Simulation summary

According to Boltzmann equation in the hybrid HSE06, with Mg's mass set to 200.6, ordered Mg0.2Hg0.8Te (I-4) (temperature: 300, mass of: Mg, mass: 200.6) has an off-diagonal share of the phonon thermal conductivity at room temperature in an HSE06 BTE calculation with the mass of one atomic species changed of 6.78 %, a Γ_4ph/Γ_total of heat-carrying modes (300 K, BTE, HSE06, modified mass for one element) of 37.7 %, a Λ_50% of κ_L accumulation (300 K, BTE, HSE06, one element's mass changed) of 86.4 nm, a κ_lat(300 K) along the a axis from the BTE with HSE06 force constants and mass substitution on one element of 1.37 W m-1 K-1, a HSE06 phonon thermal conductivity in the b direction at room temperature from Boltzmann transport theory with one element's mass artificially altered of 1.37 W m-1 K-1 and a lattice thermal conductivity along the c axis at room temperature (BTE, HSE06) with the atomic mass of one element altered of 1.30 W m-1 K-1.